Q: What does r2SCAN give for orthorhombic AlAm3S6 (space group No. 36)?
A: The unscreened plasma frequency is 0.43 eV, the rms electron group velocity at EF is 0.79 ×10⁵ m/s, the ρ·λ is 262 ×10⁻¹⁶ Ω m², the smallest principal plasma frequency is 0.32 eV, the Drude plasma energy (maximum over directions) is 0.59 eV and the resistivity × MFP along the best axis is 171 ×10⁻¹⁶ Ω m².